Calculated properties

We ran r²SCAN on Rh5Zn2GeB2 in P4/mbm and found that its average imaginary part of the interband relative permittivity (800–2500 nm) is 33.

When SrInAl in Pnma is calculated with r²SCAN, the average imaginary part of the interband relative permittivity (800–2500 nm) is 26.

We ran r²SCAN on Ga4PdRu3 in Pmmm and found that its average imaginary part of the interband relative permittivity (800–2500 nm) is 21.

When Pd5B2 in C2/c is calculated with r²SCAN, the average imaginary part of the interband relative permittivity (800–2500 nm) is 42.

When Sn2Al4La3 in P-62m is calculated with r²SCAN, the average imaginary part of the interband relative permittivity (800–2500 nm) is 41.

We ran r²SCAN on Pd5CuAg2 in I4/mmm and found that its average imaginary part of the interband relative permittivity (800–2500 nm) is 33.

We ran r²SCAN on ZnAg3Pd4 in I4/mmm and found that its average imaginary part of the interband relative permittivity (800–2500 nm) is 23.

When SnAl5CaBa4 in P-6m2 is calculated with r²SCAN, the average imaginary part of the interband relative permittivity (800–2500 nm) is 23.

We ran r²SCAN on Ti4ZnInC2 in P-6m2 and found that its average imaginary part of the interband relative permittivity (800–2500 nm) is 27.

We ran r²SCAN on ZnRh2Sc2 in Immm and found that its average imaginary part of the interband relative permittivity (800–2500 nm) is 30.

We ran r²SCAN+rVV10 on CuAg2TeSe4 in I-4 and found that its average imaginary part of the interband relative permittivity (800–2500 nm) is 8.6.

When Al5Au2La in Immm is calculated with r²SCAN, the average imaginary part of the interband relative permittivity (800–2500 nm) is 35.

We ran r²SCAN+rVV10 on GaCoLa2Sb in P4/mmm and found that its average imaginary part of the interband relative permittivity (800–2500 nm) is 18.

When Pt4Sc3Ge4 in Immm is calculated with r²SCAN, the average imaginary part of the interband relative permittivity (800–2500 nm) is 15.

We ran r²SCAN on NbTi2Si2 in P4/mbm and found that its average imaginary part of the interband relative permittivity (800–2500 nm) is 35.

We ran r²SCAN on Ti4CAs2P in P-3m1 and found that its average imaginary part of the interband relative permittivity (800–2500 nm) is 29.